Computed values

We ran DFT (r2SCAN) on chalcopyrite SnCdAs2 and found that its length of lattice vector a is 6.144 angstrom, its c-axis length is 12.03 angstrom, its mass density is 5.574 g/cm^3 and its avg. NN distance r_NN is 2.634 angstrom. When SnCdAs2 (I-42d) is measured, a = 6.089, c = 11.925 Å (chalcopyrite, 298 K) and the density is 5.72 g/cm³ (chalcopyrite).
We ran r²SCAN shifted to the HSE06 gap on rhombohedral MgRb4F6 (space group R-3c, No. 167) and found that its photon energy at which the direct absorption coefficient reaches 1 μm⁻¹ is 7.78 eV, its calculated absorption onset energy minus bandgap is 0.06 eV, its photon energy at which the direct absorption coefficient reaches 10 μm⁻¹ is 9.69 eV, its absorption coefficient at 589 nm from direct transitions is 0.00 per μm and its η_max of an ideal 0.5 μm thick solar cell (direct transitions only) is 0.0 %.
When cubic K3SbO3 (space group P213, No. 198) is calculated with DFT (r2SCAN), the absolute value of the nuclear quadrupole coupling constant of oxygen is 4.70 MHz and the highest ν_NQR(O) is 1.40 MHz.
We ran DFT (r2SCAN) on orthorhombic Ti13Si3 (space group Pmm2, No. 25) and found that its number of electrons in occupied 3d states per Ti atom is 3.0, its DOS-weighted average of E − E_F over occupied Ti 3d states is -1.36 eV, its number of electrons in occupied 3p states per Si atom is 3.3 and its DOS-weighted average of E − E_F over occupied Si 3p states is -3.31 eV.